{"compound": "K3MnCl6", "space_group": "P21/c", "method": "r2SCAN+U+rVV10 shifted to the HSE06 gap", "refractive index at 589 nm (along b)": 1.70, "refractive index at 589 nm (at 47° from a)": 1.80, "refractive index at 589 nm (at 13° from c)": 1.85}
{"compound": "Hf1 I6 Li2", "space_group": "No. 148", "method": "r2SCAN+rVV10 shifted to the HSE06 gap", "refractive index at 589 nm (across c)": 2.35, "refractive index at 589 nm (along c)": 2.34}
{"compound": "ordered Cr2Se1.5S1.5", "space_group": "No. 146", "method": "r2SCAN shifted to the HSE06 gap", "refractive index at 589 nm (across c)": 3.71, "refractive index at 589 nm (along c)": 3.39}
{"compound": "Li2 N4 Np1 Pu1", "space_group": "No. 119", "method": "r2SCAN shifted to the HSE06 gap", "refractive index at 589 nm (across c)": 3.86, "refractive index at 589 nm (along c)": 3.22}
{"compound": "C4H14N2O10Te2V2", "space_group": "P21/c", "method": "r2SCAN+U+rVV10 shifted to the HSE06 gap", "refractive index at 589 nm (along b)": 1.92, "refractive index at 589 nm (at 7° from a)": 1.94, "refractive index at 589 nm (nearly perpendicular to the ab plane)": 2.02}
{"compound": "Al2 Br8 K1", "space_group": "No. 2", "method": "r2SCAN+rVV10 shifted to the HSE06 gap", "refractive index at 589 nm (at 30° from a)": 1.70, "refractive index at 589 nm (at 16° from c)": 1.77, "refractive index at 589 nm (at 54° from b)": 1.95}
{"compound": "Ge1 S8 V4", "space_group": "No. 119", "method": "r2SCAN shifted to the HSE06 gap", "refractive index at 589 nm (across c)": 3.25, "refractive index at 589 nm (along c)": 3.30}
{"compound": "Rb5AuI4", "space_group": "I4/mmm", "method": "r2SCAN+rVV10 shifted to the HSE06 gap", "refractive index at 589 nm (across c)": 1.86, "refractive index at 589 nm (along c)": 1.84}
{"compound": "Cl1 F8 Sb1", "space_group": "No. 2", "method": "r2SCAN+rVV10 shifted to the HSE06 gap", "refractive index at 589 nm (at 30° from b)": 1.43, "refractive index at 589 nm (at 32° from a)": 1.58, "refractive index at 589 nm (at 8° from c)": 1.63}
{"compound": "SrAgBr2Cl", "space_group": "P21/m", "method": "r2SCAN+rVV10 shifted to the HSE06 gap", "refractive index at 589 nm (at 30° from c)": 1.90, "refractive index at 589 nm (along b)": 1.94, "refractive index at 589 nm (at 28° from a)": 1.95}
{"compound": "Mg2 Se4 Si1", "space_group": "No. 121", "method": "r2SCAN+rVV10 shifted to the HSE06 gap", "refractive index at 589 nm (across c)": 2.33, "refractive index at 589 nm (along c)": 2.27}
{"compound": "H1 O2 Pm1", "space_group": "No. 11", "method": "r2SCAN shifted to the HSE06 gap", "refractive index at 589 nm (perpendicular to the ab plane)": 1.85, "refractive index at 589 nm (along b)": 1.90, "refractive index at 589 nm (along a)": 1.91}
{"compound": "RbTl4Br2Cl3", "space_group": "Immm", "method": "r2SCAN+rVV10 shifted to the HSE06 gap", "refractive index at 589 nm (along a)": 2.11, "refractive index at 589 nm (along b)": 2.15, "refractive index at 589 nm (along c)": 2.11}
{"compound": "Cs2 O4 Os1", "space_group": "No. 63", "method": "r2SCAN+rVV10 shifted to the HSE06 gap", "refractive index at 589 nm (along a)": 1.84, "refractive index at 589 nm (along b)": 1.88, "refractive index at 589 nm (along c)": 1.86}
{"compound": "O9 Se3 Y1", "space_group": "No. 9", "method": "r2SCAN shifted to the HSE06 gap", "refractive index at 589 nm (at 6° from a)": 1.82, "refractive index at 589 nm (nearly perpendicular to the ab plane)": 2.13, "refractive index at 589 nm (along b)": 2.76}
{"compound": "Rb3CmSb2O6", "space_group": "No. 164", "method": "r2SCAN shifted to the HSE06 gap", "refractive index at 589 nm (across c)": 1.96, "refractive index at 589 nm (along c)": 1.88}